Computed values

We ran r²SCAN on La4CuNiO8 in C2/m and found that its average copper spin moment with its induced spin polarisation included is 0.63 Bohr magnetons and its average nickel spin moment with its induced spin polarisation included is 1.76 Bohr magnetons. When RhCr in C2/m, #12 is calculated with r²SCAN, the average chromium spin moment with its induced spin polarisation included is 2.91 Bohr magnetons. We ran r2SCAN+U on TcCoF6 in R-3, #148 and found that its average cobalt spin moment with its induced spin polarisation included is 3 Bohr magnetons and its average technetium spin moment with its induced spin polarisation included is 3 Bohr magnetons. When PdCoLa4 in C2/c, #15 is calculated with r²SCAN, the average cobalt spin moment with its induced spin polarisation included is 0.58 Bohr magnetons. When CoZr3C in Cmcm, #63 is calculated with r²SCAN, the average cobalt spin moment with its induced spin polarisation included is 0.75 Bohr magnetons. When TiMgKCl6 in C2/c, #15 is calculated with r2SCAN+U+rVV10, the average titanium spin moment with its induced spin polarisation included is 1 Bohr magnetons. When MoCs3Br6 in P2_1/c, #14 is calculated with r2SCAN+U+rVV10, the average molybdenum spin moment with its induced spin polarisation included is 3 Bohr magnetons. We ran r²SCAN on MnCrVTi in P4mm, #99 and found that its average vanadium spin moment with its induced spin polarisation included is 1.81 Bohr magnetons, its average chromium spin moment with its induced spin polarisation included is 1.81 Bohr magnetons and its average manganese spin moment with its induced spin polarisation included is 1.96 Bohr magnetons. When RuK3Br6 in P2_1/c, #14 is calculated with r2SCAN+rVV10, the average ruthenium spin moment with its induced spin polarisation included is 1 Bohr magnetons. We ran r²SCAN on NiCoY2 in Amm2, #38 and found that its average cobalt spin moment with its induced spin polarisation included is 0.90 Bohr magnetons. When BaFe2Se4 in I4/m is calculated with r²SCAN, the average iron spin moment with its induced spin polarisation included is 3.98 Bohr magnetons. When VMnO3-II is calculated with r2SCAN+U, the average manganese spin moment with its induced spin polarisation included is 5 Bohr magnetons and the average vanadium spin moment with its induced spin polarisation included is 1 Bohr magnetons. When CrScZnO4 in Imma, #74 is calculated with r2SCAN+U, the average chromium spin moment with its induced spin polarisation included is 3 Bohr magnetons. When RuFrF6 in R-3m, #166 is calculated with r²SCAN, the average ruthenium spin moment with its induced spin polarisation included is 3 Bohr magnetons. We ran r²SCAN on Fe2NdGe2 in I4/mmm, #139 and found that its average iron spin moment with its induced spin polarisation included is 2.67 Bohr magnetons. When Ag2LiF4 in Fddd, #70 is calculated with r²SCAN, the average silver spin moment with its induced spin polarisation included is 0.50 Bohr magnetons.